Simulation summary

## BaRh3P2 (C2/m)
r2SCAN results
states at the Fermi level per eV per atom of its element (Ba 5d): 0.44
states at the Fermi level per eV per atom of its element (Rh 4d): 0.47
states at the Fermi level per eV per atom of its element (P 3p): 0.33

## Na₃Tl₂NbSe₆ (C2/m)
r²SCAN+rVV10 results
states at the Fermi level per eV per atom of its element (Tl 6s): 0.16
states at the Fermi level per eV per atom of its element (Tl 6p): 0.025
states at the Fermi level per eV per atom of its element (Nb 4d): 0.49
states at the Fermi level per eV per atom of its element (Se 4p): 0.12

## CuIn₃Sn (C2/m)
r2SCAN results
states at the Fermi level per eV per atom of its element (Cu 3d): 0.081
states at the Fermi level per eV per atom of its element (In 5s): 0.096
states at the Fermi level per eV per atom of its element (In 5p): 0.29
states at the Fermi level per eV per atom of its element (Sn 5s): 0.087
states at the Fermi level per eV per atom of its element (Sn 5p): 0.39

## Rb2MgU2Se6 (C2/m)
r²SCAN+rVV10 results
states at the Fermi level per eV per atom of its element (U 6d): 0.056
states at the Fermi level per eV per atom of its element (U 5f): 1.06
states at the Fermi level per eV per atom of its element (Se 4p): 0.049